DFT results

Formula, Symmetry, System, Method, Remark, Result
Ca2UF8, I4/mmm, -, r2SCAN+U, -, computed direct gap Eg^dir 1.88 eV; bandgap calculated with spin–orbit coupling (SOC) 1.72 eV
tetragonal Bi1 Ge1 V1, I4mm, -, PET-OMAD-S (machine-learned potential), without LO-TO splitting, top zone-centre optical mode 231 cm⁻¹
rhombohedral La1 Mg3 Sb3, R-3, conduction-band electrons, HSE06+SOC, -, Seebeck coefficient S at T = 900 K and doping concentration 1e+18 cm⁻³ -570 μV K⁻¹; Seebeck coefficient S at T = 900 K and doping concentration 1e+19 cm⁻³ -511 μV K⁻¹; Seebeck coefficient S at T = 900 K and doping concentration 1e+20 cm⁻³ -315 μV K⁻¹; Seebeck coefficient S at T = 900 K and doping concentration 1e+21 cm⁻³ -122 μV K⁻¹
Pb3HgTe4, Pm, -, r2SCAN, -, computed bandgap 0.64 eV
Ti4WN5, I4/mmm, -, r2SCAN, -, "crystal density 7.654 g cm⁻³; avg. NN distance rNN 2.115 Å; lattice parameter a 3.013 Å; unit cell dimension c 21.29 Å; ⟨dNN⟩ (W site, 6-fold coordination) 2.141 Å"
trigonal Au1 Pd2 Sn2, P-3m1, -, r2SCAN, -, softest optical mode frequency at q = 0 (negative if unstable) 64.88 cm⁻¹
cubic Ga1 Mn2 W1, Fm-3m, -, r2SCAN, -, "volume dependence of the magnetic moment, ∂ln m/∂ln V 1.14; bulk modulus of elasticity 150 GPa"
trigonal Mo1 S4 Se2 W2, P3m1, -, r2SCAN and r2SCAN+rVV10, -, highest infrared-active longitudinal optical mode frequency 435 cm⁻¹
Rh2AuAl, P4/mmm, -, r2SCAN, -, "absorption cross section per particle volume (C_abs/V) for a small sphere immersed in water, 400 to 700 nm 16 μm²/μm³; absorption cross section per particle volume (C_abs/V) for a small sphere immersed in water, 700 to 1350 nm 5.6 μm²/μm³"
orthorhombic Ca2 Mg1 O3, Immm, -, r2SCAN, -, magnitude of CQ(Mg) 6.20 MHz; frequency of the uppermost Mg NQR line 1.76 MHz
MoS1.744O0.256, R3m, random alloy, HSE06, -, bandgap calculated with spin–orbit coupling (SOC) 1.43 eV; lowest direct bandgap Eg^dir at the computed k-points 2.22 eV; computed band gap bowing parameter -0.37 eV
Zr2Ru3Sn, P-3m1, -, r2SCAN, -, "crystal density 9.898 g cm⁻³; avg. NN distance rNN 2.775 Å; lattice parameter a 4.567 Å; unit cell dimension c 5.614 Å; ⟨dNN⟩ (Zr site, 8-fold coordination) 2.794 Å"
brownmillerite-type Ca2Al2O5, -, (110) slab, r2SCAN+rVV10, may be polar, surface energy γ 2.50 J/m²
monoclinic K1 Rb1 S5, Cm, at 1.5 GPa, r2SCAN, -, total (electronic + ionic) dielectric constant 5.5
SnSb4Te7, P-3m1, -, r2SCAN+rVV10, -, me* in the ab plane 0.19 m₀; effective electron mass in the c direction 0.63 m₀
Zr2Se3S3, Pm, -, r2SCAN+rVV10, -, nearest-neighbour spacing d(S–S) 2.08 Å; dNN(Se–S) 2.22 Å; dNN(Zr–S) 2.61 Å; dNN(Zr–Se) 2.74 Å
Re(0001) on a tetragonal zirconia-type ZrO2(101) substrate, -, -, r2SCAN+rVV10, -, metal–substrate distance 1.64 Å
monoclinic La2 Sn4 Y3, P21/c, -, r2SCAN, -, formation energy per atom -0.96 eV per atom
monoclinic Au9 Zr1, C2/m, -, r2SCAN, -, electric field gradient Vzz at Zr 2.76 ×10²¹ V/m²; electric field gradient asymmetry η at the zirconium nucleus 0.81; magnitude of CQ(Zr) 11.7 MHz; frequency of the uppermost Zr NQR line 3.20 MHz
monoclinic Ge1 Pt1 Se3, C2/m, -, r2SCAN+rVV10, -, energy above the convex hull 80 meV/atom; E_coh 4.00 eV per atom; crystal density 6.79 g cm⁻³; DFT+SOC formation energy -0.326 eV per atom
hexagonal Cs1 Se4 Tl1 Y2, P-6m2, "uniaxial ε_[0001] = +1%, ε⊥ = 0", MS-B86bl, -, "energy difference ΔE with respect to the unstrained lattice 0.546 meV/atom; σ (uniaxial, tension positive) 0.612 GPa"
tetragonal Fe1 Nb2, I4/mmm, -, r2SCAN, -, formation energy per atom 0.06 eV per atom
NiPd6Ga2, Fmmm, -, r2SCAN, -, bulk modulus B0 169 GPa
cubic Co4 Fe8 Ge3 Si1, P-43m, -, PBEsol, -, formation energy per atom -0.25 eV per atom